AuSc<sub>2</sub>Zn<sub>3</sub> (space group Pmm2)
functional: DFT (r2SCAN)
volume per atom: 17.6 Å³ per atom

MnNa<sub>2</sub>PuS<sub>4</sub> (space group P2/m)
functional: DFT (r2SCAN)
volume per atom: 21.3 Å³ per atom

AlCuGaIr (space group Cmme)
functional: PET-OMat-S (machine-learned potential)
volume per atom: 13.8 Å³ per atom

Ir<sub>2</sub>NiSc<sub>3</sub> (space group P4/mmm)
functional: DFT (r2SCAN)
volume per atom: 16.3 Å³ per atom

Au<sub>7</sub>Ni<sub>2</sub>SbSn<sub>2</sub> (space group P-3m1), external pressure of 12 GPa
functional: DFT (r2SCAN)
volume per atom: 16.6 Å³ per atom

CsLaMnCl6 (space group P312)
functional: r2SCAN+U+rVV10
volume per atom: 35.1 Å³ per atom

CsLaO<sub>6</sub>Ti<sub>2</sub> (space group C2/m)
functional: DFT (LDA)
volume per atom: 16.8 Å³ per atom

B<sub>7</sub>Nb<sub>3</sub>Ru (space group Cmcm)
functional: DFT (r2SCAN)
volume per atom: 9.5 Å³ per atom

ZnPtO3 (space group Cmmm)
functional: DFT-PBEsol
volume per atom: 11.1 Å³ per atom

Co2IrNi3Ga2 (space group P-4m2)
functional: SevenNet-l3i5 (machine-learned potential)
volume per atom: 12.0 Å³ per atom

Au<sub>4</sub>Mg<sub>2</sub>SnZn (space group R-3m)
functional: DFT (r2SCAN)
volume per atom: 18.0 Å³ per atom

Al<sub>4</sub>In<sub>2</sub>P<sub>3</sub>Sb<sub>3</sub> (space group P3m1), under biaxial strain of -3% in the (0001) plane
functional: PET-MAD-S 1.6 (machine-learned potential)
volume per atom: 25.3 Å³ per atom